{"compound": "hexagonal BaMo3Te3", "space_group": "P6_3/m", "method": "r²SCAN+rVV10", "R at λ = 450 nm [%]": 43, "R at λ = 550 nm [%]": 41, "R at λ = 633 nm [%]": 39, "R at λ = 650 nm [%]": 39}
{"compound": "orthorhombic BaLaZn4", "space_group": "Imm2", "method": "DFT (r2SCAN)", "R at λ = 450 nm [%]": 55, "R at λ = 550 nm [%]": 65, "R at λ = 633 nm [%]": 61, "R at λ = 650 nm [%]": 60}
{"compound": "tetragonal Zr2CuGa2", "space_group": "P4/mbm", "method": "DFT (r2SCAN)", "R at λ = 450 nm [%]": 49, "R at λ = 550 nm [%]": 50, "R at λ = 633 nm [%]": 54, "R at λ = 650 nm [%]": 54}
{"compound": "Ta2WRu", "space_group": "Fm-3m", "method": "DFT (r2SCAN)", "R at λ = 450 nm [%]": 58, "R at λ = 550 nm [%]": 65, "R at λ = 633 nm [%]": 66, "R at λ = 650 nm [%]": 64}
{"compound": "tetragonal MoRu4Al3", "space_group": "P4/mmm", "method": "DFT (r2SCAN)", "R at λ = 450 nm [%]": 53, "R at λ = 550 nm [%]": 54, "R at λ = 633 nm [%]": 53, "R at λ = 650 nm [%]": 53}
{"compound": "ZrNi2Cu", "space_group": "Pmmn", "method": "DFT (r2SCAN)", "R at λ = 450 nm [%]": 55, "R at λ = 550 nm [%]": 54, "R at λ = 633 nm [%]": 57, "R at λ = 650 nm [%]": 57}
{"compound": "tetragonal Pd4Sn3", "space_group": "I4/mmm", "method": "DFT (r2SCAN)", "R at λ = 450 nm [%]": 49, "R at λ = 550 nm [%]": 65, "R at λ = 633 nm [%]": 70, "R at λ = 650 nm [%]": 70}
{"compound": "tetragonal Sr2Pd4AuGe3", "space_group": "P-4m2", "method": "DFT (r2SCAN)", "R at λ = 450 nm [%]": 46, "R at λ = 550 nm [%]": 56, "R at λ = 633 nm [%]": 64, "R at λ = 650 nm [%]": 66}
{"compound": "rhombohedral La3Ni7Zn2", "space_group": "R-3m", "method": "DFT (r2SCAN)", "R at λ = 450 nm [%]": 54, "R at λ = 550 nm [%]": 54, "R at λ = 633 nm [%]": 59, "R at λ = 650 nm [%]": 60}
{"compound": "orthorhombic Pt3AgZn4", "space_group": "Pmmm", "method": "DFT (r2SCAN)", "R at λ = 450 nm [%]": 50, "R at λ = 550 nm [%]": 60, "R at λ = 633 nm [%]": 67, "R at λ = 650 nm [%]": 68}
{"compound": "orthorhombic Ba3Pt4As4", "space_group": "Immm", "method": "DFT (r2SCAN)", "R at λ = 450 nm [%]": 33, "R at λ = 550 nm [%]": 44, "R at λ = 633 nm [%]": 48, "R at λ = 650 nm [%]": 49}
{"compound": "MnFe6Ge", "space_group": "P-6m2", "method": "DFT (r2SCAN)", "R at λ = 450 nm [%]": 59, "R at λ = 550 nm [%]": 60, "R at λ = 633 nm [%]": 57, "R at λ = 650 nm [%]": 56}
{"compound": "trigonal Ti2Nb3Mo4", "space_group": "P-3m1", "method": "DFT (r2SCAN)", "R at λ = 450 nm [%]": 57, "R at λ = 550 nm [%]": 58, "R at λ = 633 nm [%]": 60, "R at λ = 650 nm [%]": 60}
{"compound": "hexagonal PrPtSb", "space_group": "P6_3mc", "method": "DFT (r2SCAN)", "R at λ = 450 nm [%]": 39, "R at λ = 550 nm [%]": 47, "R at λ = 633 nm [%]": 50, "R at λ = 650 nm [%]": 50}
{"compound": "orthorhombic MoNi", "space_group": "Cmcm", "method": "DFT (r2SCAN)", "R at λ = 450 nm [%]": 65, "R at λ = 550 nm [%]": 64, "R at λ = 633 nm [%]": 64, "R at λ = 650 nm [%]": 64}
{"compound": "Sc2RuCu2", "space_group": "I4/mmm", "method": "DFT (r2SCAN)", "R at λ = 450 nm [%]": 42, "R at λ = 550 nm [%]": 50, "R at λ = 633 nm [%]": 49, "R at λ = 650 nm [%]": 49}
{"compound": "orthorhombic CsVSe3", "space_group": "C222_1", "method": "r²SCAN+rVV10", "R at λ = 450 nm [%]": 25, "R at λ = 550 nm [%]": 33, "R at λ = 633 nm [%]": 37, "R at λ = 650 nm [%]": 37}
{"compound": "tetragonal Sc5Se4S", "space_group": "I4/m", "method": "DFT (r2SCAN)", "R at λ = 450 nm [%]": 11, "R at λ = 550 nm [%]": 39, "R at λ = 633 nm [%]": 59, "R at λ = 650 nm [%]": 61}
{"compound": "monoclinic Ca2YNi4Ga2", "space_group": "C2/m", "method": "DFT (r2SCAN)", "R at λ = 450 nm [%]": 54, "R at λ = 550 nm [%]": 56, "R at λ = 633 nm [%]": 58, "R at λ = 650 nm [%]": 59}
{"compound": "orthorhombic IrInGa2", "space_group": "Cmcm", "method": "DFT (r2SCAN)", "R at λ = 450 nm [%]": 49, "R at λ = 550 nm [%]": 48, "R at λ = 633 nm [%]": 54, "R at λ = 650 nm [%]": 54}
{"compound": "tetragonal La2MgPt4Zn3", "space_group": "P-4m2", "method": "DFT (r2SCAN)", "R at λ = 450 nm [%]": 45, "R at λ = 550 nm [%]": 52, "R at λ = 633 nm [%]": 58, "R at λ = 650 nm [%]": 58}
{"compound": "monoclinic Au6Zn2Ge", "space_group": "C2/m", "method": "DFT (r2SCAN)", "R at λ = 450 nm [%]": 67, "R at λ = 550 nm [%]": 73, "R at λ = 633 nm [%]": 77, "R at λ = 650 nm [%]": 78}
{"compound": "VFe6Rh", "space_group": "P4/mmm", "method": "DFT (r2SCAN)", "R at λ = 450 nm [%]": 56, "R at λ = 550 nm [%]": 57, "R at λ = 633 nm [%]": 59, "R at λ = 650 nm [%]": 59}
{"compound": "orthorhombic Pd2SnGe", "space_group": "Pmc2_1", "method": "DFT (r2SCAN)", "R at λ = 450 nm [%]": 58, "R at λ = 550 nm [%]": 59, "R at λ = 633 nm [%]": 59, "R at λ = 650 nm [%]": 58}
{"compound": "hexagonal MnCrN2", "space_group": "P6_3/mmc", "method": "DFT (r2SCAN)", "R at λ = 450 nm [%]": 44, "R at λ = 550 nm [%]": 43, "R at λ = 633 nm [%]": 44, "R at λ = 650 nm [%]": 45}
{"compound": "orthorhombic Hf3RhCu2", "space_group": "Cmmm", "method": "DFT (r2SCAN)", "R at λ = 450 nm [%]": 38, "R at λ = 550 nm [%]": 54, "R at λ = 633 nm [%]": 59, "R at λ = 650 nm [%]": 60}
{"compound": "tetragonal LaY2Cu3", "space_group": "P4/mmm", "method": "DFT (r2SCAN)", "R at λ = 450 nm [%]": 47, "R at λ = 550 nm [%]": 41, "R at λ = 633 nm [%]": 50, "R at λ = 650 nm [%]": 52}
{"compound": "cubic Zr6Os7Ga16", "space_group": "Fm-3m", "method": "DFT (r2SCAN)", "R at λ = 450 nm [%]": 41, "R at λ = 550 nm [%]": 56, "R at λ = 633 nm [%]": 59, "R at λ = 650 nm [%]": 59}
{"compound": "rhombohedral MgAu4Zn2In", "space_group": "R-3m", "method": "DFT (r2SCAN)", "R at λ = 450 nm [%]": 82, "R at λ = 550 nm [%]": 81, "R at λ = 633 nm [%]": 77, "R at λ = 650 nm [%]": 77}
{"compound": "rhombohedral Y8Sb3PTe4", "space_group": "R-3m", "method": "r²SCAN+rVV10", "R at λ = 450 nm [%]": 32, "R at λ = 550 nm [%]": 29, "R at λ = 633 nm [%]": 25, "R at λ = 650 nm [%]": 24}
{"compound": "Nb3Be3Ga2", "space_group": "Cmcm", "method": "DFT (r2SCAN)", "R at λ = 450 nm [%]": 46, "R at λ = 550 nm [%]": 49, "R at λ = 633 nm [%]": 50, "R at λ = 650 nm [%]": 50}
{"compound": "Ru2Rh", "space_group": "Cmcm", "method": "DFT (r2SCAN)", "R at λ = 450 nm [%]": 73, "R at λ = 550 nm [%]": 73, "R at λ = 633 nm [%]": 71, "R at λ = 650 nm [%]": 71}